With r2SCAN+rVV10, we obtain for monoclinic UO2(O2)·4H2O (C2/c, no. 15) an average on-site IFC (U) of 784 N/m, an average on-site IFC (O) of 392 N/m and an average on-site IFC (H) of 248 N/m.
With r²SCAN, we obtain for rock-salt TiC (Fm-3m, no. 225) an average on-site IFC (Ti) of 290 N/m and an average on-site IFC (C) of 252 N/m.
Calculations on cubic Na2MoO3(SeO3) (P2_13, no. 198) with r²SCAN yield an average on-site IFC (Na) of 42 N/m, an average on-site IFC (Mo) of 826 N/m, an average on-site IFC (Se) of 549 N/m and an average on-site IFC (O) of 251 N/m.
With r2SCAN+rVV10, we obtain for Rb2S2 (Immm) an average on-site IFC (Rb) of 34 N/m and an average on-site IFC (S) of 99 N/m.
With r²SCAN, we obtain for Hf6Pt7Al16 (Fm-3m) an average on-site IFC (Hf) of 163 N/m, an average on-site IFC (Pt) of 170 N/m and an average on-site IFC (Al) of 150 N/m.
With r²SCAN, we obtain for MgZnGe2O6 (C2/c) an average on-site IFC (Mg) of 170 N/m, an average on-site IFC (Zn) of 144 N/m, an average on-site IFC (Ge) of 578 N/m and an average on-site IFC (O) of 267 N/m.
With r2SCAN+rVV10, we obtain for monoclinic Mn3AlTe6 (Pm, no. 6) an average on-site IFC (Mn) of 86 N/m, an average on-site IFC (Al) of 134 N/m and an average on-site IFC (Te) of 82 N/m.
With r2SCAN+rVV10, we obtain for Bi3In3Se8 (R-3m) an average on-site IFC (Bi) of 76 N/m, an average on-site IFC (In) of 82 N/m and an average on-site IFC (Se) of 69 N/m.
Calculations on triclinic Cs2RbV3F12 (P-1, no. 2) with r2SCAN+U yield an average on-site IFC (Cs) of 27 N/m, an average on-site IFC (Rb) of 52 N/m, an average on-site IFC (V) of 405 N/m and an average on-site IFC (F) of 121 N/m.
Calculations on triclinic C4H9NaO7 (P-1, no. 2) with r2SCAN+rVV10 yield an average on-site IFC (Na) of 63 N/m, an average on-site IFC (H) of 247 N/m, an average on-site IFC (C) of 827 N/m and an average on-site IFC (O) of 495 N/m.
Calculations on hexagonal ScRuSi with r²SCAN yield an average on-site IFC (Sc) of 169 N/m, an average on-site IFC (Ru) of 215 N/m and an average on-site IFC (Si) of 195 N/m.
With r²SCAN, we obtain for orthorhombic Na2Al2Si3O10·2H2O (Fdd2, no. 43) an average on-site IFC (Na) of 54 N/m, an average on-site IFC (Al) of 482 N/m, an average on-site IFC (H) of 276 N/m, an average on-site IFC (Si) of 777 N/m and an average on-site IFC (O) of 393 N/m.
Calculations on orthorhombic Cs(NH3)NH2 (Pnma, no. 62) with r²SCAN yield an average on-site IFC (Cs) of 33 N/m, an average on-site IFC (N) of 595 N/m and an average on-site IFC (H) of 247 N/m.
With r2SCAN+U, we obtain for MnScO3 (P63cm) an average on-site IFC (Mn) of 308 N/m, an average on-site IFC (Sc) of 215 N/m and an average on-site IFC (O) of 209 N/m.
With r²SCAN, we obtain for monoclinic Ag2PdF5 (C2/c, no. 15) an average on-site IFC (Ag) of 53 N/m, an average on-site IFC (Pd) of 499 N/m and an average on-site IFC (F) of 99 N/m.
With r2SCAN+U, we obtain for monoclinic Bi2NiZrO6 (P2_1/c, no. 14) an average on-site IFC (Bi) of 173 N/m, an average on-site IFC (Ni) of 154 N/m, an average on-site IFC (Zr) of 312 N/m and an average on-site IFC (O) of 141 N/m.